First-principles data

Within r²SCAN, MgVGe (space group P4/nmm) is found to have an E above hull of 62 meV/atom, a crystal binding energy relative to isolated atoms of 3.74 eV atom⁻¹, a total DOS at the Fermi energy of 0.10 per eV per atom, an unrenormalized Sommerfeld coefficient γ0 of 0.72 mJ/(mol K²) and a volumetric mass density of 4.82 g/cm3.